Sn(100) on CdF2(111) (fluorite structure)
functional: r2SCAN+rVV10
remark: this method failed a lab check: a work of adhesion's change between two substrates
interfacial work of separation: 0.44 J/m²
work of adhesion W_ad (at most 2γ_metal): 0.44 J/m²
wetting angle: 105 degrees

YSnGe2 (P4/mmm)
functional: r2SCAN
principal EFG component V_zz at the Y site: -2.25 ×10²¹ V/m²
electric field gradient asymmetry η at the yttrium nucleus: 0.00
principal EFG component V_zz at the Sn site: 10.6 ×10²¹ V/m²
electric field gradient asymmetry η at the tin nucleus: 0.00
principal EFG component V_zz at the Ge site: 13.5 ×10²¹ V/m²
electric field gradient asymmetry η at the germanium nucleus: 0.32

NaC₄N₃ (sodium tricyanomethanide) (P1̄)
functional: r2SCAN
average second-order on-site IFC of Na atoms: 45 N/m
average second-order on-site IFC of C atoms: 834 N/m
average second-order on-site IFC of N atoms: 629 N/m

Ga7As2Sb5 (I-4m2), Sn substituting for Sb (site 3 of 3), 1 in 10
functional: MACE-MPA-0 (machine-learned potential)
substitutional energy: 0.52 eV

rhombohedral lead metaniobate (R3m)
functional: r2SCANh
ε_inf: 5.19
minimum optical phonon frequency at q = 0: -21 1/cm
highest zone-centre phonon wavenumber with the longitudinal-optical (LO) correction: 937 1/cm

Rh₄NiZnIn₂ intermetallic (P4/mmm)
functional: TM
density of states within about 0.4 eV of the Fermi energy: 0.596 states/eV per atom
spin polarization ratio near the Fermi energy: -42.32 %
maximum atom-resolved spin moment: 1.042 μ_B

CsAg₅Te₃ (cesium silver telluride) (P4₂/mnm), cadmium substituting for silver (Cd_Ag), Wyckoff site 4g, x = 0.18, y = 0.82, z = 0
functional: HSE06
trap level E_t − E_v (0/+): 0.51 eV
trap depth E_c − E_t (0/+): 0.01 eV

Ca₂BiTaO₆ (calcium bismuth tantalum oxide) (R3̄)
functional: r2SCAN
nearest-neighbour Ta–O distance: 2.00 Å
nearest-neighbour Ca–O distance: 2.30 Å
nearest-neighbour Bi–O distance: 2.36 Å

Y₃Ni₃Ga₈ intermetallic (Immm)
functional: r2SCAN
formation enthalpy: -0.63 eV/atom

AlSb (F-43m), interstitial H
functional: r2SCAN+rVV10 with HSE06 band edges
zero-phonon line for hole capture in charge state 0: 1.07 eV
reorganization energy for hole capture by the q = 0 defect: 0.35 eV
average phonon energy ⟨ħω⟩ for hole trapping at a defect of charge 0: 145 meV
classical barrier height E_b for nonradiative h⁺ capture at q = 0: 0.38 eV
luminescence peak if a centre of charge 0 captures a hole radiatively: 0.72 eV
emission bandwidth at 300 K for hole capture by a center of charge 0: 0.53 eV

Ca₂UPuN₄ (calcium uranium plutonium nitride) (P2/m)
functional: HSE06
theoretical smallest direct gap: 0.55 eV

C₂₂H₃₀MgN₄O₁₂ (P1̄)
functional: r2SCAN+rVV10 shifted to the HSE06 gap
long-wavelength refractive index: 1.70
ε_inf: 2.89
n(589 nm): 1.74
double refraction at long wavelengths: 0.215
Δn(589 nm): 0.252
reciprocal dispersive power: 23